Formula; Space group; Case; Functional; Result
Ga2 Ir1 Rh1; P4/mmm; slab: large; RPBE; "RPBE adsorption energy of H -0.46 eV; RPBE adsorption energy of S -1.08 eV; RPBE adsorption energy of H relative to that of S 0.63 eV"
Au3 Cu1 In2 Ti2(112) slab; P-4m2; -; RPBE; RPBE adsorption energy of H -0.21 eV